DFT results

Ba2HI2F (space group P-4m2, No. 115), T/K = 300 | r2SCAN+rVV10 | lattice thermal conductivity: 2.2 W/(m K) | isotopically pure lattice thermal conductivity: 2.2 W/(m K) | lattice thermal conductivity in 100 nm grains: 1.8 W/(m K) | lattice thermal diffusivity: 1.7 mm²/s | isochoric heat capacity: 1.27 MJ/(m³ K) | heat capacity weighted anharmonic linewidth percent of frequency: 2.6
Ba2MgGa2P4 (space group C2/m, No. 12), electrons in the conduction band | HSE06+SOC | highest power factor over relaxation time (300 K): 17 ×10¹⁰ W/(m K² s) | highest power factor over relaxation time (600 K): 34 ×10¹⁰ W/(m K² s) | highest power factor over relaxation time (900 K): 45 ×10¹⁰ W/(m K² s)
amorphous Zn30Ga29In22Zr19 oxide | r2SCAN+rVV10 (remark: a learned potential made the glass) | density: 5.638 g/cm³ | Young's modulus: 103.453 GPa | mean coordination of the cations: 4.963 | mean bond length: 2.028 Å | formation energy: -2.209 eV/atom
hexagonal TbH3 | r2SCAN+SOC (remark: The undoped crystal's own electrons and holes change the coefficient by 10 μV/K or more up to 10¹⁹ per cm³ at 300 K, up to 10¹⁹ at 600 K and up to 10²⁰ at 900 K, and the second set's often at heavier doping and lower temperature too. Those values hang on the gap, and on giving electrons and holes the same relaxation time. r2SCAN can close a real gap. In the DFT code and without spin-orbit coupling, HSE06 gives these bands a gap of 0.27 eV) | undoped Seebeck coefficient with scattering by density of states (300 K): 43 μV/K | undoped Seebeck coefficient with scattering by density of states (600 K): 43 μV/K | undoped Seebeck coefficient with scattering by density of states (900 K): 40 μV/K